compound, symmetry, case, theory, remark, result, experiment
IrF6, Pnma, -, r²SCAN+rVV10, -, Curie Weiss temperature -38 K, IrF6 (phase not stated): Curie-Weiss temperature = -30 K (magnetic susceptibility)
Ca9Ni8FeO18, C2/m, -, r²SCAN+U, -, volume 11.2 Å³/atom, -
In2Al3P4Sb, Imm2, -, WC, doubtful, mean electron mass 0.34 m_e, -
Ag5In2O6, P-31m, -, r2SCAN meta-GGA, -, quadrupole coupling size (O) 3.56 MHz; highest NQR line (O) 1.07 MHz, -
PtAuZn2, Pmm2, -, r2SCAN meta-GGA, -, interband ε2 (0.5 eV) 33; interband ε2 (0.75 eV) 35; interband ε2 (1 eV) 38; interband ε2 (1.25 eV) 18; interband ε2 (1.5 eV) 9.7; interband ε2 (2 eV) 9.1, -
Ti4GaS8, F-43m, -, r2SCAN meta-GGA, -, density of states within about 0.4 eV of the Fermi level 0.642 states/eV per atom; shear modulus (Hill average) 35.72 GPa; Young's modulus (Hill average) 91.44 GPa; elastic constant C11 112.8 GPa; elastic constant C12 47.55 GPa; elastic constant C44 37.94 GPa, -
ThTeF2, Pmmn, -, r2SCAN meta-GGA, -, density 8.468 g/cm³; mean distance to the nearest neighbour 2.659 Å; lattice constant a 4.210 Å; lattice constant b 5.833 Å; lattice constant c 6.351 Å; mean distance from the Te site to its 16 nearest neighbours 3.447 Å, -
Cu2ScGaO4, P-3m1, "Co_Sc, growth conditions giving the lowest defect formation energy", r²SCAN with HSE06 band edges, -, formation energy with Fermi level at valence band top (charge 0) -0.02 eV; formation energy with Fermi level at valence band top (charge -1) 1.63 eV, -
BaS3O9, P21, -, r2SCAN meta-GGA, -, elastic constant (C44) 9.9 GPa; elastic constant (C55) 16.4 GPa; elastic constant (C66) 12.2 GPa; elastic constant (C15) -3.6 GPa; elastic constant (C25) 3.2 GPa; elastic constant (C35) 5.9 GPa, -
C7H5N3O2, P-1, -, r²SCAN+rVV10, -, mean electron mass 2.40 m_e, -
Sr5In2N4, Cmce, -, r2SCAN meta-GGA, -, elastic constant (C11) 113 GPa; elastic constant (C12) 33.3 GPa; elastic constant (C13) 34.0 GPa; elastic constant (C22) 109 GPa; elastic constant (C23) 31.7 GPa; elastic constant (C33) 105 GPa, -
TbFeSi, P4/nmm, -, r2SCAN meta-GGA, -, field gradient Vzz (Fe) -0.51 ×10²¹ V/m²; field gradient's asymmetry (Fe) 0.68; field gradient Vzz (Si) 0.64 ×10²¹ V/m²; field gradient's asymmetry (Si) 0.56, -
La4NiCo3O12, P-1, -, r²SCAN+U, -, "rms displacement at 298 K (La, a) 0.074 Å; rms displacement at 298 K (La, b) 0.070 Å; rms displacement at 298 K (La, c) 0.071 Å; rms displacement at 298 K (Ni, a) 0.061 Å; rms displacement at 298 K (Ni, b) 0.060 Å; rms displacement at 298 K (Ni, c) 0.060 Å", -
AgAuSn2Te4, P2/m, -, r²SCAN+rVV10, -, energy of formation -0.17 eV/atom, -
La4Pt2O, I4/mmm, -, r2SCAN meta-GGA, -, density 8.82 g/cm³, -
SrZnSn(PO4)2, P-1, -, r2SCAN meta-GGA, -, elastic constant (C44) 27.2 GPa; elastic constant (C55) 28.4 GPa; elastic constant (C66) 31.0 GPa; elastic constant (C14) 5.7 GPa; elastic constant (C15) -24.4 GPa; elastic constant (C16) -16.2 GPa, -